Simulation summary

According to r²SCAN, Ag8Ga6Zn (R-3) has a unit cell volume (hexagonal axes, 45 atoms) of 802.8 Å³ and a volume per atom of 17.84 Å³.
At the r2SCAN+rVV10 level, InI3 (P21/c) shows a unit cell volume of 686.9 Å³ and a number of formula units Z of 4.
At the r2SCAN+U level, O16Si3V10 (R-3m) shows a unit cell volume (hexagonal axes) of 885.7 Å³ and a number of formula units Z of 3.
At the PET-OMat-S (machine-learned potential) level, Ca2LaN2 (C2/m) shows a unit cell volume of 224.9 Å³ and a number of atoms in the cell of 10.
At the r²SCAN level, Ca2MoO5 (C2) shows a unit cell volume (Z = 2) of 240.2 Å³ and a volume per atom of 15.01 Å³.
At the PBEsol+D3 level, BSi2As (I-42d) shows a unit cell volume (Z = 4) of 260.5 Å³.
At the r²SCAN level, B2BeGd2O7 (P-421m) shows a unit cell volume of 239.3 Å³ and a number of formula units Z of 2.
According to HSE, In2O3 (P-3m1) has a unit cell volume (5 atoms) of 62.00 Å³.
At the r²SCAN level, defect chalcopyrite cadmium gallium telluride shows a unit cell volume of 459.3 Å³ and a number of formula units Z of 2.
At the r²SCAN level, Fe2TlTm6 (Immm) shows a unit cell volume of 884.5 Å³ and a number of formula units Z of 4.
According to GGA-PBE, Fe2Co3 (Pnma) has a unit cell volume of 228.0 Å³, a number of formula units Z of 4 and a volume per atom of 11.40 Å³.
At the LDA level, spinel magnesium indium selenide shows a unit cell volume (Z = 8) of 1426 Å³.